Calculated properties

1. S2Se5TeTi4 (space group P3m1, #156): LDA ΔEf -1.18 eV per atom
2. CaPd6Y5 (space group Immm, #71): r²SCAN ΔEf -0.86 eV per atom
3. ordered Sn0.5Ge0.5Se2 (space group P-42c, #112): LDA (remark: doubtful: it includes the strain energy of another functional's geometry) ΔEf -0.21 eV per atom
4. MnNi2W (space group I4/mmm, #139): r²SCAN ΔEf 0.01 eV per atom
5. La4Bi2N (space group P21/m): r2SCAN+rVV10 ΔEf -1.19 eV per atom
6. PbFeZr(PO4)3 (space group R3c): r2SCAN+U ΔEf -2.59 eV per atom
7. FeNi15Sb4 (space group P21/m, #11): r²SCAN ΔEf -0.08 eV per atom
8. NiO10Si4Sr (space group P4/ncc, #130), nonmagnetic calculation: r2SCAN+U ΔEf -2.90 eV per atom
9. AlLi2O4Tl (space group I-42m, #121): r²SCAN ΔEf -2.09 eV per atom
10. Bi2NiO9Sr3 (space group P-3m1, #164): r²SCAN ΔEf -1.87 eV per atom
11. CuGaIrTi (space group F-43m, #216): r²SCAN ΔEf -0.56 eV per atom
12. K2InMoF6 (space group Pmmn): r2SCAN+U+rVV10 ΔEf -2.68 eV per atom
13. FePtNi2 (space group I-4m2): PBEsol ΔEf -0.14 eV per atom
14. Ag5GaSr (space group I-4m2, #119): HSE06 (remark: doubtful: it includes the strain energy of another functional's geometry) ΔEf -0.16 eV per atom
15. K2CuGa3Se6 (space group C2/c): BEEF-vdW ΔEf -0.82 eV per atom
16. Al5C3N (space group P63mc, #186): HSE06 ΔEf -0.42 eV per atom